Computed values

At the r2SCAN+U level, KNa2FeF6 in Fm-3m shows a unit cell volume (Z = 4) of 659.2 Å³.
According to r2SCAN+rVV10, Cs$_{2}$HgSiTe$_{4}$ in I$\bar{4}$2m, no. 121 has a volume of the conventional unit cell of 600.0 Å³, a number of formula units Z of 2 and a volume per atom of 37.50 Å³.
According to PBE+D3, Ga$_{8}$Te$_{3}$Se$_{3}$S$_{2}$ in Pm, no. 6 has a cell volume V (16 atoms) of 434.3 Å³ and a volume per atom of 27.14 Å³.
According to EAM (force field), Ag4CuAl3 in P2/m has a cell volume V of 130.5 Å³, a number of atoms in the cell of 8 and a volume per atom of 16.31 Å³.
According to PBEsol, Cu$_{2}$AuInTiSe$_{4}$ in P$\bar{4}$2m, no. 111 has a unit cell volume of 217.1 Å³, a number of formula units Z of 1 and a volume per atom of 24.12 Å³.
According to MACE-MPA-0 (machine-learned potential), Ba$_{2}$FeInO$_{6}$ in Fm$\bar{3}$m, no. 225 (remark: not the ground state) has a unit cell volume (Z = 4) of 564.7 Å³ and a volume per atom of 14.12 Å³.
According to SevenNet-l3i5 (machine-learned potential), U$_{3}$Si$_{2}$C$_{2}$ in I4/mmm, no. 139 has a unit cell volume (14 atoms) of 224.1 Å³ and a volume per atom of 16.00 Å³.
At the r²SCAN level, LaNiSi in P-6m2 shows a cell volume (Z = 1) of 61.77 Å³.
At the PBEsol level, magnesium titanium trioxide in P$\bar{1}$, no. 2 shows a conventional cell volume of 142.3 Å³, a number of atoms in the cell of 10 and a volume per atom of 14.23 Å³.
According to PBEsol, Sc$_{4}$Cu$_{3}$AgO$_{8}$ in R$\bar{3}$m, no. 166 has a unit cell volume (hexagonal axes, Z = 3) of 613.5 Å³.
According to PET-OMat-S (machine-learned potential), Cs$_{3}$V$_{2}$CrF$_{12}$ in Amm2, no. 38 has a cell volume (Z = 2) of 676.1 Å³.
At the r²SCAN level, ZrMoGa$_{3}$ in P$\bar{1}$, no. 2 shows a unit cell volume (Z = 16) of 1349 Å³.
At the r2SCAN+rVV10 level, AgScMnCl$_{6}$ in P312, no. 149 shows a conventional cell volume of 208.3 Å³ and a number of atoms in the cell of 9.
According to PET-OMat-S (machine-learned potential), cubic gallium monoarsenide has a unit cell volume of 190.6 Å³, a number of formula units Z of 4 and a volume per atom of 23.83 Å³.
At the HSE06 level, Cs2ThF6 in I4/mmm, tetragonal shows a volume of the unit cell (Z = 2) of 606.6 Å³.
At the LDA level, Mn$_{6}$N in P$\bar{3}$1m, no. 162 shows a unit cell volume (Z = 1) of 66.54 Å³.
According to r2SCAN+rVV10, EuI$_{2}$F in P6$_{3}$/mmc, no. 194 has a cell volume V of 236.1 Å³ and a number of atoms in the cell of 8.
According to r²SCAN, BaZn$_{11}$Al in C2/m, no. 12 has a cell volume V of 435.0 Å³ and a number of atoms in the cell of 26.
At the Stillinger-Weber (force field) level, Cd6S3Se2Te in P3m1 shows a conventional cell volume of 325.7 Å³, a number of atoms in the cell of 12 and a volume per atom of 27.14 Å³.
According to rev-vdW-DF2, Al3B3N5P in Amm2 has a unit-cell volume of 296.9 Å³ and a number of atoms in the cell of 24.
According to PBEsol, Cs$_{2}$PdBi$_{2}$ in Cmcm, no. 63 has a volume of the unit cell (Z = 4) of 790.0 Å³.
At the r²SCAN level, HfZrTi$_{2}$Mn$_{8}$ in R3m, no. 160 shows a volume of the conventional unit cell (hexagonal axes) of 546.1 Å³ and a number of formula units Z of 3.
At the PBEsol level, Ga$_{3}$AlAs$_{4}$ in R3m, no. 160 shows a conventional cell volume (hexagonal axes) of 545.9 Å³, a number of formula units Z of 3 and a volume per atom of 22.75 Å³.
At the r²SCAN level, TlBiF4 in R-3m shows a unit cell volume (hexagonal axes, 18 atoms) of 330.1 Å³.